First-principles data

Crystal & Symmetry & Case & experiment & Functional & Result \\
\hline
Ge2N2O & Cmc21 & +1% axial strain in the [010] direction & Ge2N2O (phase not stated): refractive index 1.8 (film, GeO2 layer nitrided by long ammonia anneal) & PBEsol & lowest optical phonon at the zone centre (negative if imaginary) 138.3 cm⁻¹; mean electronic relative permittivity 4.100; long-wavelength refractive index (mean over directions) 2.025 \\
NaBaAs & P-6m2 & - & - & LDA & lowest optical phonon at the zone centre (negative if imaginary) -26.67 cm⁻¹ \\
BaAg2SiS2Te2 & C2 & +2.4% biaxial (001) strain at constant perpendicular cell length & - & PBEsol & lowest optical phonon at the zone centre (negative if imaginary) -35.18 cm⁻¹ \\
Mg2Al2S3Te2 & P-3m1 & - & - & r²SCAN+D3(BJ) & lowest optical phonon at the zone centre (negative if imaginary) 32.25 cm⁻¹ \\
MgZrSi2O7 & C2 & - & - & MACE-MPA-0 (machine-learned potential) & lowest optical phonon at the zone centre (negative if imaginary) 101.2 cm⁻¹ \\
Cu2SiO3 & Cmc21 & +0.8% biaxial strain parallel to (100) & - & HSE06+D3(BJ) & lowest optical phonon at the zone centre (negative if imaginary) 56.50 cm⁻¹ \\
ZnAl2SnO6 & P-3m1 & +0.8% biaxial strain parallel to (0001) & - & rev-vdW-DF2 & lowest optical phonon at the zone centre (negative if imaginary) 59.32 cm⁻¹ \\
silver tantalate & R-3 & - & - & PBEsol & lowest optical phonon at the zone centre (negative if imaginary) 69.78 cm⁻¹ \\
In4GaAsSb4 & Imm2 & -1.2% biaxial strain in the (001) plane & - & r2SCAN & lowest optical phonon at the zone centre (negative if imaginary) 35.11 cm⁻¹ \\
ordered InP0.5As0.25Sb0.25 & P3m1 & - & - & PET-OMat-S (machine-learned potential) & lowest optical phonon at the zone centre (negative if imaginary) 30.79 cm⁻¹ \\
CaPd3B & P4mm & [001]–[110] shear strain: +4.5% & - & HSE12s & lowest optical phonon at the zone centre (negative if imaginary) 104.1 cm⁻¹ \\
Sc2In2Al3As7 & Cm & - & - & PET-OMat-S (machine-learned potential) & lowest optical phonon at the zone centre (negative if imaginary) 29.28 cm⁻¹ \\